Simulation summary

Calculations on Cs2Th2SnTe6 (C2/m) with r2SCAN+rVV10 yield a mean Bader charge (Cs) of 0.79 e, a mean Bader charge (Th) of 2.05 e, a mean Bader charge (Sn) of 0.77 e and a mean Bader charge (Te) of -1.07 e.
With r2SCAN+rVV10, we obtain for Cd3NaRbS4 (Cm, #8) a mean Bader charge (Rb) of 0.83 e, a mean Bader charge (Na) of 0.84 e, a mean Bader charge (Cd) of 0.90 e and a mean Bader charge (S) of -1.10 e.
With r2SCAN+rVV10, we obtain for TcAg3Cl8 (C222, #21) a mean Bader charge (Ag) of 0.72 e, a mean Bader charge (Tc) of 1.72 e and a mean Bader charge (Cl) of -0.48 e.
With r2SCAN, we obtain for MgV2Rh3Sb3 (Cc) a mean Bader charge (Mg) of 1.62 e, a mean Bader charge (V) of 1.19 e, a mean Bader charge (Rh) of -1.23 e and a mean Bader charge (Sb) of -0.11 e.
Calculations on Mg7Rh (R-3m) with r2SCAN yield a mean Bader charge (Mg) of 0.83 e and a mean Bader charge (Rh) of -5.80 e.
With r2SCAN, we obtain for Ga6Ir5Ni (P2/m, #10) a mean Bader charge (Ni) of -0.10 e, a mean Bader charge (Ir) of -0.95 e and a mean Bader charge (Ga) of 0.80 e.
Calculations on VSnBaF6 (P1, #1) with r2SCAN+U yield a mean Bader charge (Ba) of 1.74 e, a mean Bader charge (Sn) of 1.60 e, a mean Bader charge (V) of 1.60 e and a mean Bader charge (F) of -0.82 e.
With r2SCAN+rVV10, we obtain for In4MgAgSe8 (R3m, #160) a mean Bader charge (Ag) of 0.38 e, a mean Bader charge (Mg) of 1.67 e, a mean Bader charge (In) of 1.23 e and a mean Bader charge (Se) of -0.87 e.
Calculations on Pd4GaAl3 (R-3m) with r2SCAN yield a mean Bader charge (Pd) of -1.49 e, a mean Bader charge (Ga) of 0.50 e and a mean Bader charge (Al) of 1.83 e.
With r2SCAN, we obtain for CrAcPoO6 (P-31c, #163) a mean Bader charge (Cr) of 1.94 e, a mean Bader charge (Ac) of 2.42 e, a mean Bader charge (Po) of 2.86 e and a mean Bader charge (O) of -1.20 e.
Calculations on AlInSr3O6 (R-3c, #167) with r2SCAN yield a mean Bader charge (Sr) of 1.59 e, a mean Bader charge (In) of 1.81 e, a mean Bader charge (Al) of 2.56 e and a mean Bader charge (O) of -1.52 e.
With r2SCAN+U+rVV10, we obtain for VLiRb2I6 (C2/m, #12) a mean Bader charge (Rb) of 0.85 e, a mean Bader charge (Li) of 0.91 e, a mean Bader charge (V) of 1.47 e and a mean Bader charge (I) of -0.68 e.
With r2SCAN, we obtain for Ba2AuIn4Ge3 (P-4m2) a mean Bader charge (Ba) of 1.30 e, a mean Bader charge (Au) of -1.09 e, a mean Bader charge (In) of 0.19 e and a mean Bader charge (Ge) of -0.75 e.
Calculations on SnGa2Au4Ca (R-3m, #166) with r2SCAN yield a mean Bader charge (Ca) of 1.47 e, a mean Bader charge (Au) of -0.82 e, a mean Bader charge (Ga) of 0.56 e and a mean Bader charge (Sn) of 0.68 e.
Calculations on PdNaKTe2 (Cmc2_1, #36) with r2SCAN+rVV10 yield a mean Bader charge (K) of 0.77 e, a mean Bader charge (Na) of 0.84 e, a mean Bader charge (Pd) of -0.26 e and a mean Bader charge (Te) of -0.68 e.
Calculations on NpRb3F8 (I4/mmm, #139) with r2SCAN+U yield a mean Bader charge (Rb) of 0.92 e, a mean Bader charge (Np) of 3.08 e and a mean Bader charge (F) of -0.73 e.
Calculations on C11H11NO4 (P2_1, #4) with r2SCAN+rVV10 yield a mean Bader charge (C) of 0.40 e, a mean Bader charge (H) of 0.16 e, a mean Bader charge (O) of -1.21 e and a mean Bader charge (N) of -1.30 e.
Calculations on La2SrTe3 (Immm, #71) with r2SCAN+rVV10 yield a mean Bader charge (Sr) of 1.41 e, a mean Bader charge (La) of 1.53 e and a mean Bader charge (Te) of -1.49 e.
With r2SCAN, we obtain for Zn8PtIr2 (Cmmm, #65) a mean Bader charge (Ir) of -1.05 e, a mean Bader charge (Pt) of -1.25 e and a mean Bader charge (Zn) of 0.42 e.
With r2SCAN+U, we obtain for ScNiBi2O6 (Pc, #7) a mean Bader charge (Bi) of 2.03 e, a mean Bader charge (Ni) of 1.35 e, a mean Bader charge (Sc) of 2.08 e and a mean Bader charge (O) of -1.25 e.
With r2SCAN, we obtain for InAg4Y (F-43m, #216) a mean Bader charge (Y) of 1.71 e, a mean Bader charge (Ag) of -0.38 e and a mean Bader charge (In) of -0.19 e.
Calculations on ZnZr2Sc (I4/mmm, #139) with r2SCAN yield a mean Bader charge (Sc) of 1.32 e, a mean Bader charge (Zr) of -0.01 e and a mean Bader charge (Zn) of -1.30 e.
Calculations on Al2ZnCu4Sc (R-3m, #166) with r2SCAN yield a mean Bader charge (Sc) of 1.53 e, a mean Bader charge (Cu) of -1.04 e, a mean Bader charge (Zn) of 0.17 e and a mean Bader charge (Al) of 1.22 e.
Calculations on K3SeF7 (P4/mbm, #127) with r2SCAN yield a mean Bader charge (K) of 0.91 e, a mean Bader charge (Se) of 2.32 e and a mean Bader charge (F) of -0.72 e.
Calculations on SnIn3Au4Sr2 (P-4m2, #115) with r2SCAN yield a mean Bader charge (Sr) of 1.46 e, a mean Bader charge (Au) of -1.08 e, a mean Bader charge (In) of 0.39 e and a mean Bader charge (Sn) of 0.23 e.
With r2SCAN+rVV10, we obtain for C14H24Cu2O18 (P-1) a mean Bader charge (Cu) of 1.28 e, a mean Bader charge (H) of 0.55 e, a mean Bader charge (C) of 0.48 e and a mean Bader charge (O) of -1.24 e.
With r2SCAN, we obtain for SnInF6 (Fm-3m, #225) a mean Bader charge (In) of 2.14 e, a mean Bader charge (Sn) of 2.45 e and a mean Bader charge (F) of -0.77 e.
With r2SCAN, we obtain for Ir2NbSi (Cmcm) a mean Bader charge (Ir) of -1.30 e, a mean Bader charge (Nb) of 1.53 e and a mean Bader charge (Si) of 1.08 e.
Calculations on C10H8N2O4 (C2/c, #15) with r2SCAN+rVV10 yield a mean Bader charge (C) of 0.36 e, a mean Bader charge (H) of 0.09 e, a mean Bader charge (O) of -0.87 e and a mean Bader charge (N) of -0.47 e.
With r2SCAN, we obtain for Al2Ca5Ge2N8 (Pbcn, #60) a mean Bader charge (Ca) of 1.49 e, a mean Bader charge (Al) of 2.46 e, a mean Bader charge (Ge) of 1.91 e and a mean Bader charge (N) of -2.03 e.
Calculations on ZnPt2NiSc4 (R-3m, #166) with r2SCAN yield a mean Bader charge (Sc) of 1.60 e, a mean Bader charge (Ni) of -1.13 e, a mean Bader charge (Pt) of -2.26 e and a mean Bader charge (Zn) of -0.74 e.
With r2SCAN+rVV10, we obtain for GaInP2S8 (P222, #16) a mean Bader charge (In) of 1.36 e, a mean Bader charge (Ga) of 1.35 e, a mean Bader charge (P) of 1.44 e and a mean Bader charge (S) of -0.70 e.